Simulation summary

Within PET-MAD-S 1.6 (machine-learned potential), cubic Cd<sub>3</sub>Pd(111) surface in Pm-3m, No. 221 (7.2 Å thick layer) is found to have a surface energy γ of 0.74 J/m^2.
Within PBE+D3, In2Al3As3P2 in Imm2 (remark: doubtful: it includes the strain energy of another functional's geometry) is found to have an energy of mixing ΔE<sub>mix</sub> (reference states: In<sub>2</sub>Al<sub>3</sub>P<sub>5</sub> and In<sub>2</sub>Al<sub>3</sub>As<sub>5</sub>, both in space group Imm2) of 2.670 meV atom⁻¹.
Within PET-MAD-S 1.6 (machine-learned potential), hexagonal RuWTiC in P-6m2, No. 187 is found to have a wavenumber of the lowest-lying optical phonon at the Brillouin zone centre (negative if imaginary) of 46.56 cm^-1.
orthorhombic Li<sub>4</sub>CaB<sub>2</sub>O<sub>6</sub> in Pnnm, No. 58 was studied in r²SCAN, where its volume equals 9.9 Å^3/atom.
Within r²SCAN, tetragonal GaInNa<sub>2</sub>Te<sub>4</sub> in I-4, No. 82 is found to have an ε<sub>∞</sub> (r2SCAN) of 5.93.
tetragonal CoCsF<sub>4</sub> in P4/mmm, No. 123 was studied in r2SCAN+U, where its crystallographic density D<sub>x</sub> equals 4.49 g/cc and its energy above the convex hull of competing phases equals -32 meV atom⁻¹.
Within r²SCAN, orthorhombic CoSbTe in Pmn2<sub>1</sub>, No. 31 is found to have a fraction of incident solar radiation absorbed by a flat surface of 49 %, a plasmonic quality factor −ε<sub>1</sub>/ε<sub>2</sub> at 555 nm of 0.00, a spectral reflectance at 555 nm of 52 %, a visible light transmission (VLT) at 10 nm film thickness of 16 % and a ΔR between polarizations at 555 nm of 2 points.
D019 Co<sub>3</sub>V was studied in r²SCAN, where its crystallographic density D<sub>x</sub> equals 8.66 g/cc, its energy above the convex hull of competing phases equals 38 meV atom⁻¹, its cohesive energy of the solid equals 4.75 eV per atom and its density of states at the Fermi level equals 0.89 per eV per atom.
orthorhombic InKBr<sub>2</sub> in Pnma, No. 62 was studied in r2SCAN+rVV10, where its crystallographic density D<sub>x</sub> equals 3.97 g/cc, its energy above the convex hull of competing phases equals 37 meV atom⁻¹ and its cohesive energy of the solid equals 2.96 eV per atom.
Within r2SCAN+U, triclinic CrLa<sub>2</sub>O<sub>2</sub>Br<sub>4</sub> in P-1, No. 2 is found to have a crystallographic density D<sub>x</sub> of 4.60 g/cc and an energy above the convex hull of competing phases of 65 meV atom⁻¹.
Within r²SCAN, tetragonal PaSbO<sub>4</sub> in I4<sub>1</sub>/amd, No. 141 is found to have a net magnetization of 0.00 μ_B/atom.
tetragonal LiNaSO<sub>4</sub> in I-4, No. 82 was studied in HSE06, where its calculated electronic band gap equals 7.57 eV.